Simulation summary

Task: estimate the DD-RSH-CAM, as a correction to r2SCAN+rVV10 result for a (11-20)-oriented rhombohedral ZnAlSbTe surface (space group R3m).
Answer: surface ionisation energy (DD-RSH-CAM) 5.36 eV and surface electron affinity (EA) from the DD-RSH-CAM hybrid functional 3.06 eV

Task: estimate the DD-RSH-CAM, as a correction to r2SCAN+rVV10 result for a (110)-oriented tetragonal RbGaTe2 surface (space group I-42d).
Answer: surface ionisation energy (DD-RSH-CAM) 5.16 eV and surface electron affinity (EA) from the DD-RSH-CAM hybrid functional 2.57 eV